Computed values

* CoIrO<sub>4</sub> [Cmmm, #65]: r2SCAN+U magnetic moment 1.9 μB/formula unit
* Ba3Cu3Sc3InO12 [I222]: r2SCAN+U net moment per formula unit 3.00 μB